Calculated properties

compound & space group & method & result \\
\hline
potassium copper americium selenide (KCuAm$_2$Se$_4$) & Cmcm & r2SCAN+rVV10 & sizes of spin moments (with spin-orbit coupling, Cu) 0.13 μB; sizes of spin moments (with spin-orbit coupling, Am) 5.82 μB; net spin moment (with spin-orbit coupling) 11.72 μB per formula unit \\
B11 TiAu & P4/nmm & PBEsol with spin–orbit coupling & resistivity rise at 300 K 0.37 % per K; resistivity at 77 K 2.7 μΩ cm; resistivity of 8nm wire along best of three axes at 300 K 27 μΩ cm; current weighted mean free path at 300 K 8.1 nm; Drude lifetime at 300 K 18 fs; electronic thermal conductivity by Wiedemann Franz at 300 K 41 W/(m K) \\